compound  space group  theory  result
HfS2  #29  LDA  unit-cell volume 223.7 Å³; number of formula units Z 4
MgSc2Ti  #65  HSE  unit-cell volume 177.3 Å³; number of atoms in the cell 8
Sr2ZrHfO6  P4/mbm  GGA-PBEsol  unit cell volume 271.8 Å³; number of atoms in the cell 20; volume per atom 13.59 Å³
Co2Sn3Pb  #42  PET-OMat-S (machine-learned potential)  volume of the unit cell 462.1 Å³; number of atoms in the cell 24